Computed values

## In4Al3P4Sb3 (R3m)
MACE-MPA-0 (machine-learned potential) results
formation energy: -0.22 eV/atom

## ScCo2Zn (Cmcm)
r2SCAN results
nearest neighbours (Co–Co): 2.36 Å
nearest neighbours (Co–Zn): 2.56 Å
nearest neighbours (Sc–Co): 2.62 Å

## amorphous HfSiO4, La on Hf's site
HSE06 results
remark: this method missed its lab check; a learned potential made the glass; only 2 of 6 sites gave a value
standard deviation over sites of the vertical level above valence band (charge -1 to 0): 0.05 eV

## MnAu8Zn5 (I-4)
r2SCAN results
formation energy: -0.14 eV/atom

## Ga2BAs3 (P3m1)
PBEsol results
shear modulus (Hill average): 52.52 GPa
Young's modulus (Hill average): 129.9 GPa
elastic constant C11: 150.2 GPa
elastic constant C12: 45.84 GPa
elastic constant C13: 39.87 GPa
elastic constant C33: 192.1 GPa

## ordered MgSe0.2S0.8 (R-3m)
r2SCAN+rVV10 results
shear modulus: 56 GPa
Young's modulus: 136 GPa

## Ba2ScGaS5 (Cmc21)
r2SCAN results
powder d: 5.69 pm/V
largest d with pump and harmonic polarised alike: 8.54 pm/V
Miller ratio: 0.068 pm/V

## Ag6AsPS6 (R3), at 1 GPa
vdW-DF2 results
hole mass (harmonic mean over directions): 0.744 m_e

## C10H18Br2N4S2Sn (P-1), at 3 GPa
r2SCAN+D3(BJ)-ATM results
calculated smallest direct gap: 3.811 eV

## Mo2H (C2/m)
RPA@r2SCAN results
formation energy: 0.17 eV/atom

## alpha-cerium trialuminide (P63/mmc)
r2SCAN results
plasma frequency: 2.75 eV
rms Fermi velocity: 2.80 ×10⁵ m/s
resistivity times mean free path: 21.7 ×10⁻¹⁶ Ω m²
lowest plasma frequency: 2.11 eV
highest plasma frequency: 3.71 eV
resistivity times mean free path along best axis: 13.6 ×10⁻¹⁶ Ω m²
lab value: CeAl3 (phase not stated): plasma energy = 4 eV (10 K, Drude, unrenormalised, above coherence temperature, optical conductivity)

## Na3GdI3Br3 (R3)
r2SCAN+rVV10 results
site moments (Gd): 6.98 μB

## HfZrVN2 (Cm)
MACE-MPA-0 (machine-learned potential) results
remark: without LO-TO splitting
highest zone-center phonon: 572 cm-1

## Rb3PuF7 (Cm)
r2SCAN+U results
sizes of spin moments (with spin-orbit coupling, Pu): 3.39 μB
net spin moment (with spin-orbit coupling): 3.85 μB per formula unit

## PbMgIn2Br6 (R3)
r2SCAN shifted to the HSE06 gap + spin-orbit coupling results
onset of direct absorption at 1 per μm: 3.17 eV
calculated onset above band gap: 0.15 eV
onset of direct absorption at 10 per μm: 3.36 eV
direct absorption at 589 nm: 0.00 per μm
efficiency of an ideal solar cell 0.5 μm thick by direct absorption: 2.7 %

## melt-quenched amorphous In2O3–Ga2O3–MgO (49.2 mol% In2O3, 20.3 mol% Ga2O3, 30.5 mol% MgO)
r2SCAN+rVV10 results
remark: a learned potential made the glass
density: 6.04 g/cm³